{"compound": "orthorhombic Ti₂RbSbO₆", "space_group": "Amm2, orthorhombic", "method": "LDA", "volume of the conventional unit cell [Å³]": 241.0, "number of atoms in the cell": 20}
{"compound": "monoclinic PbCu₂Te₃", "space_group": "Cm, monoclinic", "method": "GGA-PBEsol", "unit-cell volume [Å³]": 347.1, "number of formula units Z": 2}
{"compound": "hexagonal ordered Na₀.₅Li₀.₅O", "space_group": "P6̄m2, hexagonal", "method": "HSE", "cell volume V (4 atoms) [Å³]": 44.18}
{"compound": "ZnAl16Sn7O32", "space_group": "Pm", "method": "r2SCANh", "cell volume (56 atoms) [Å³]": 787.4}
{"compound": "monoclinic HfInAgTe₃", "space_group": "P2₁/m, monoclinic", "method": "r2SCAN+rVV10", "cell volume (Z = 2) [Å³]": 348.1, "volume per atom [Å³]": 29.01}
{"compound": "Ru3PdAl4", "space_group": "Pmmm", "method": "r²SCAN", "cell volume [Å³]": 107.2, "number of formula units Z": 1}
{"compound": "monoclinic Al₄CuPtSr₂", "space_group": "Pm, monoclinic", "method": "HSE", "volume of the unit cell (Z = 1) [Å³]": 176.5}
{"compound": "orthorhombic ordered Hg₀.₈Zn₀.₂Te", "space_group": "Imm2, orthorhombic", "method": "vdW-DF-cx", "volume of the unit cell (20 atoms) [Å³]": 657.0}
{"compound": "B1 potassium iodide", "method": "r²SCAN", "unit cell volume (Z = 4) [Å³]": 356.7}
{"compound": "orthorhombic NiCuAgPt", "space_group": "Pmmm, orthorhombic", "method": "PET-OMat-S (machine-learned potential)", "cell volume (Z = 1) [Å³]": 55.52}
{"compound": "cubic IrLiRb₂H₆", "space_group": "Fm3̄m, cubic", "method": "r2SCAN+rVV10", "unit cell volume (40 atoms) [Å³]": 531.2}
{"compound": "cubic TiGaLaBaO₆", "space_group": "F4̄3m, cubic", "method": "r2SCANh", "unit cell volume (40 atoms) [Å³]": 485.2}
{"compound": "orthorhombic TaPaC₂", "space_group": "Pnma, orthorhombic", "method": "r²SCAN", "unit cell volume [Å³]": 220.3, "number of atoms in the cell": 16}
{"compound": "cubic Cu₃S₄", "space_group": "Fd3̄m, cubic", "method": "r²SCAN", "cell volume V (56 atoms) [Å³]": 917.5, "volume per atom [Å³]": 16.38}
{"compound": "rhombohedral ScYB₂S₆", "space_group": "R3̄, rhombohedral", "method": "revTPSS", "cell volume V (hexagonal axes) [Å³]": 619.1, "number of atoms in the cell": 30, "volume per atom [Å³]": 20.64}
{"compound": "tetragonal ordered Cd₀.₂₅Hg₀.₂₅Zn₀.₅Se", "space_group": "I4̄, tetragonal", "method": "r²SCAN", "cell volume V (16 atoms) [Å³]": 411.3, "volume per atom [Å³]": 25.71}
{"compound": "monoclinic In₂AuBa₈", "space_group": "C2/m, monoclinic", "method": "GGA-PBEsol", "unit cell volume [Å³]": 915.5, "number of formula units Z": 2}
{"compound": "rhombohedral silver thioaluminate", "space_group": "R3̄m, rhombohedral", "method": "vdW-DF2", "volume of the conventional unit cell (hexagonal axes) [Å³]": 256.1, "number of atoms in the cell": 12}
{"compound": "beta-ZrSi", "space_group": "Cmcm", "method": "GGA-PBEsol", "unit cell volume (Z = 4) [Å³]": 138.1, "volume per atom [Å³]": 17.27}
{"compound": "monoclinic Pd₄Ru₃", "space_group": "C2/m, monoclinic", "method": "BEEF-vdW", "conventional cell volume (14 atoms) [Å³]": 208.4}
{"compound": "triclinic Bi₃In₃Se₃S₅", "space_group": "P1, triclinic", "method": "GGA-PBEsol", "unit cell volume [Å³]": 387.4, "number of atoms in the cell": 14, "volume per atom [Å³]": 27.67}
{"compound": "monoclinic LuLa₃N₂Se₂F₂", "space_group": "Cm, monoclinic", "method": "GGA-PBEsol", "cell volume V [Å³]": 414.9, "number of formula units Z": 2}
{"compound": "LuNi2Ge2", "space_group": "I4/mmm", "method": "r²SCAN", "conventional cell volume [Å³]": 154.1, "number of atoms in the cell": 10}
{"compound": "rock-salt magnesium telluride", "method": "vdW-DF3-opt1", "cell volume (Z = 4) [Å³]": 206.5}